Calculated properties

Crystal, Space group, Functional, Result
KSbF₆, R3̄, LAK, unit cell volume (hexagonal axes) 335.4 Å³; number of atoms in the cell 24; volume per atom 13.98 Å³
Ni3AgCu2Ge2, Pmm2, PET-OMat-S (machine-learned potential), unit cell volume (Z = 1) 103.2 Å³; volume per atom 12.90 Å³
Ti₂CN, P3̄m1, DFT (r2SCAN), unit cell volume 118.2 Å³; number of atoms in the cell 12
GaInO₃, R3c, DFT (PBEsol), "unit cell volume (hexagonal axes, 30 atoms) 331.9 Å³; volume per atom 11.06 Å³"
IrPdSi₂, Pmc2₁, PET-MAD-S 1.6 (machine-learned potential), unit cell volume 116.1 Å³; number of atoms in the cell 8
half-Heusler FeZrTe, -, DFT (r2SCAN), unit cell volume 222.1 Å³; number of atoms in the cell 12; volume per atom 18.51 Å³
BaSrHfNbO₆, F4̄3m, DFT (r2SCAN), unit cell volume (Z = 4) 554.8 Å³; volume per atom 13.87 Å³
ZrCuGe, P-62m, MACE-MPA-0 (machine-learned potential), unit cell volume (9 atoms) 147.3 Å³
SiGe7, P-4m2, DFT (r2SCAN), unit cell volume (8 atoms) 179.4 Å³
Pt5GaP, P4/mmm, WC, unit cell volume 105.1 Å³; number of formula units Z 1
TiNi₆Si, P4/mmm, PET-OMat-S (machine-learned potential), unit cell volume (Z = 1) 89.46 Å³
ThSi2-type BaGe₂, -, WC, unit cell volume (Z = 4) 332.4 Å³
Cr₂Pd₃Ir₃, Fmmm, DFT (r2SCAN), unit cell volume 453.0 Å³; number of atoms in the cell 32; volume per atom 14.16 Å³
TiRh₃Al₂, P4/mmm, DFT (r2SCAN), unit cell volume (6 atoms) 82.92 Å³; volume per atom 13.82 Å³
Ba₂Ag₃Sn, Fmmm, DFT (r2SCAN), unit cell volume (48 atoms) 1512 Å³
Ba₂Pt₃CuSn₄, P4̄m2, HSEsol+SOC, unit cell volume (Z = 1) 232.2 Å³
TiAl, Cmcm, DFT-LDA, unit cell volume 124.3 Å³; number of atoms in the cell 8
antiperovskite Sr3SnO, Pm-3m, DFT-LDA, unit cell volume 127.9 Å³; number of atoms in the cell 5
Zr₃S₂Se₄, R3, HSE06+D3, unit cell volume (hexagonal axes) 677.0 Å³; number of atoms in the cell 27; volume per atom 25.07 Å³
AgNbSiS4, Pmma, r²SCAN+rVV10, unit cell volume 544.6 Å³; number of formula units Z 4
Ta₂VPd₉, P3̄m1, DFT (r2SCAN), unit cell volume 181.2 Å³; number of formula units Z 1
Ti₃Co₄Al, P4/mmm, DFT (r2SCAN), unit cell volume (Z = 1) 102.9 Å³
La₄ON₂, R3̄m, rev-vdW-DF2, "unit cell volume (hexagonal axes, 21 atoms) 438.1 Å³"
Li₇AsO₂, Fd3̄m, DFT (r2SCAN), unit cell volume 867.2 Å³; number of formula units Z 8